First-principles data

| compound | symmetry | case | theory | Seebeck coefficient with 10¹⁹ electrons per cm³ at 600 K, with scattering in proportion to the density of states [μV/K] | Seebeck coefficient with 10¹⁹ holes per cm³ at 600 K, with scattering in proportion to the density of states [μV/K] |
|---|---|---|---|---|---|
| LuAgMgTe3 | P6_3mc, No. 186 | temperature: 600, bands: hse06, doping: 19 | Boltzmann transport with scattering in proportion to the density of states (r²SCAN's bands fitted to HSE06's, with spin-orbit coupling) | -465 | 302 |